Simulation summary

r2SCAN-L run on YAuAgAl (space group F-43m, No. 216) finished: conventional cell volume = 315.1 Å³, number of formula units Z = 4, volume per atom = 19.69 Å³
MACE-MPA-0 (machine-learned potential) run on SnGeSi10 (space group Cm, No. 8) finished: conventional cell volume = 523.2 Å³, number of formula units Z = 2, volume per atom = 21.80 Å³